Simulation summary

At the HSE06 level, Ba$_2$Bi$_3$ (Immm) shows a volume of the unit cell (10 atoms) of 389.5 Å³.
At the rev-vdW-DF2 level, Te$_2$Se (P6$_3$mc) shows a volume of the unit cell of 179.8 Å³, a number of formula units Z of 2 and a volume per atom of 29.97 Å³.
At the SevenNet-0+D3(BJ) (machine-learned potential) level, Rb$_2$SnSb$_2$ (Ibam) shows a volume of the unit cell (Z = 4) of 835.9 Å³.
According to PET-MAD-S 1.6+D3(BJ) (machine-learned potential), In3GaP2As2 (Cmm2) has a volume of the unit cell of 403.5 Å³ and a number of formula units Z of 2.
According to r²SCAN, ThCu$_6$Si$_2$ (P4/mmm) has a volume of the unit cell (Z = 1) of 128.9 Å³.
At the r²SCAN level, Ca$_2$NiSi$_3$ (P-62m) shows a volume of the unit cell of 352.6 Å³, a number of atoms in the cell of 18 and a volume per atom of 19.59 Å³.
At the PET-OMAD-S (machine-learned potential) level, PbCdSnS3 (P3m1) shows a volume of the unit cell (Z = 1) of 137.3 Å³.
According to BEEF-vdW, Y$_2$Si$_3$Ge (C222$_1$) has a volume of the unit cell of 476.9 Å³ and a number of formula units Z of 4.
According to PET-MAD-S 1.6 (machine-learned potential), PbCdSSe (Pmm2) has a volume of the unit cell of 128.0 Å³ and a number of atoms in the cell of 4.
According to LDA, Co$_2$PtSi$_6$ (P-3m1) has a volume of the unit cell of 120.6 Å³, a number of formula units Z of 1 and a volume per atom of 13.40 Å³.
According to r²SCAN+rVV10, Ba$_2$AlTiTe$_5$ (Cmc2$_1$) has a volume of the unit cell (Z = 4) of 1211 Å³.
At the HSE06+D3 level, BiSb3Se8 (P1) shows a volume of the unit cell (12 atoms) of 344.9 Å³ and a volume per atom of 28.74 Å³.
According to r²SCAN, LaYPd$_2$O$_5$ (Pm) has a volume of the unit cell of 239.1 Å³, a number of formula units Z of 2 and a volume per atom of 13.28 Å³.
According to GGA-PBEsol, Ti$_3$Mo$_3$CN$_5$ (P3m1) has a volume of the unit cell of 116.0 Å³, a number of atoms in the cell of 12 and a volume per atom of 9.665 Å³.
At the BEEF-vdW level, Cr$_3$Ir (Pm-3m) shows a volume of the unit cell (Z = 1) of 50.20 Å³.
According to r²SCAN, BaSr$_3$Mg (C2/m) has a volume of the unit cell of 1016 Å³ and a number of formula units Z of 4.